Simulation summary

Crystal  Space group  Method  Result
InAl3SbAs3  P3m1  HISS+SOC  unit-cell volume 203.7 Å³; number of formula units Z 1
BaFeSn2F8 (barium iron tin fluoride)  P-1  r2SCAN+U  unit-cell volume (Z = 1) 195.6 Å³